{"formula": "tetragonal scandium nickel beryllium nitride (ScNiBeN)", "sg": "P4/nmm, #129", "xc": "PBE", "total spin moment [μB/formula unit]": 0.00}
{"formula": "rhombohedral Hf3B4O12", "sg": "R-3, #148", "xc": "PBE", "magnetic moment [μB per formula unit]": 0.00}
{"formula": "hexagonal Ca-Ag-Pb compound CaAgPb", "sg": "P-6m2, #187", "xc": "r²SCAN", "magnetic moment [μB per formula unit]": 0.00}
{"formula": "orthorhombic AlGdO3", "xc": "AM05", "remark": "in its own antiferromagnetic order", "net moment per formula unit [μB]": 0.00}
{"formula": "monoclinic chromium manganese aluminum oxide (Cr2MnAl3O9)", "sg": "P2_1, #4", "xc": "r²SCAN", "remark": "another spin order may be lower", "magnetic moment per formula unit [μB]": 4.00}
{"formula": "tetragonal Fe-Pt-Co compound Fe7Pt2Co5", "sg": "P4/mmm, #123", "xc": "r²SCAN", "remark": "another spin order may be lower", "total magnetic moment [μB/formula unit]": 30.27}
{"formula": "triclinic Al3HgLiSi3O12", "sg": "P-1, #2", "xc": "r²SCAN", "magnetic moment per formula unit [μB]": 0.00}
{"formula": "AgNi5", "sg": "Cmmm", "xc": "vdW-DF-cx", "remark": "another spin order may be lower", "total magnetic moment per formula unit [μB]": 2.57}
{"formula": "Tl2PuGeTe4", "sg": "P2/m", "xc": "r²SCAN+rVV10", "total spin moment [μB/formula unit]": 0.00}
{"formula": "Hf2O3(TeO3)", "sg": "P21/c", "xc": "r²SCAN+rVV10", "total moment μ_tot [μB per formula unit]": 0.00}
{"formula": "Cs6MnHfO6", "sg": "P21", "xc": "r²SCAN+U", "remark": "the magnetic order is undecided", "total spin moment [μB/formula unit]": 0.00}
{"formula": "RhCo2Ni2Al5", "sg": "P4/mmm", "xc": "r²SCAN", "remark": "another spin order may be lower", "magnetic moment [μB per formula unit]": 1.39}
{"formula": "monoclinic lead vanadium oxide (PbVO3)", "sg": "P2_1/m, #11", "xc": "AM05+U", "remark": "other calculations of this phase find no net moment", "total spin moment per formula unit [μB]": 1.0}
{"formula": "hexagonal neptunium bromide (NpBr3)", "sg": "P6_3/m, #176", "xc": "r²SCAN", "remark": "other calculations of this phase find no net moment", "net moment [μB/formula unit]": 4.0}
{"formula": "rhombohedral manganese iron chromium oxide (Mn2FeCr3O8)", "sg": "R-3m, #166", "xc": "r²SCAN+U", "magnetic moment per formula unit [μB]": 0.00}
{"formula": "tetragonal strontium bismuth bromide (Sr8Bi5Br)", "sg": "I-4, #82", "xc": "r²SCAN+rVV10", "total magnetic moment per formula unit [μB]": 0.00}
{"formula": "monoclinic rubidium nickel oxide (Rb4NiO4)", "sg": "C2/m, #12", "xc": "vdW-DF", "remark": "another spin order may be lower", "net moment [μB/formula unit]": 2.00}
{"formula": "rhombohedral aluminum vanadium oxide (Al3VO7)", "sg": "R3m, #160", "xc": "r²SCAN", "magnetic moment [μB/formula unit]": 0.00}
{"formula": "monoclinic UIn3Br2Cl6", "sg": "C2/m, #12", "xc": "r²SCAN+U", "net magnetic moment [μB/formula unit]": 0.00}
{"formula": "KB2PH8", "sg": "Imm2", "xc": "PBE", "total spin moment per formula unit [μB]": 0.00}
{"formula": "TaW10Mo3As", "sg": "P4/nmm", "xc": "r²SCAN", "total moment μ_tot [μB per formula unit]": 0.00}
{"formula": "cubic U-Rh-Ga compound U4RhGa12", "sg": "Im-3m, #229", "xc": "r²SCAN", "total magnetic moment [μB per formula unit]": 0.00}
{"formula": "CdCl2-type NiI2", "sg": "R-3m, #166", "xc": "PBE+U", "remark": "in its own antiferromagnetic order", "magnetic moment [μB/formula unit]": 0.00}
{"formula": "monoclinic V2SiTe4", "sg": "P2_1/c, #14", "xc": "r²SCAN+rVV10", "total spin moment per formula unit [μB]": 0.00}
{"formula": "B2 NiMn", "sg": "Pm-3m", "xc": "r²SCAN+rVV10", "magnetic moment per formula unit [μB]": 4.78}
{"formula": "monoclinic nickel silicide (Ni7Si3)", "sg": "C2/m, #12", "xc": "r²SCAN", "magnetic moment [μB/formula unit]": 0.00}
{"formula": "Eu2STe", "sg": "P4/mmm", "xc": "LAK", "remark": "another spin order may be lower", "magnetic moment [μB/formula unit]": 14.0}
{"formula": "hexagonal potassium tantalum niobium oxide (K2TaNbO4)", "sg": "P-6m2, #187", "xc": "r²SCAN", "total moment μ_tot [μB per formula unit]": 0.00}
{"formula": "tetragonal AmOCl", "sg": "P4/nmm, #129", "xc": "PBEsol+SOC", "magnetic moment [μB/formula unit]": 5.64}
{"formula": "orthorhombic Mg-Cu-Ga compound MgCu2Ga3", "sg": "Immm, #71", "xc": "r²SCAN", "net magnetisation per formula unit [μB]": 0.00}
{"formula": "triclinic sodium lithium molybdenum selenide (Na3LiMo6Se8)", "sg": "P-1, #2", "xc": "r²SCANh", "total magnetic moment [μB per formula unit]": 0.00}
{"formula": "T′-CuNd2O4", "xc": "PBEsol+U+D4", "remark": "other calculations of this phase find no net moment", "magnetic moment per formula unit [μB]": 5.81}